Computed values

Calculations on Au3 Mo1 [R-3m] with DFT (PBEsol) yield a unit cell volume (hexagonal axes) of 198.0 Å³, a number of atoms in the cell of 12 and a volume per atom of 16.50 Å³.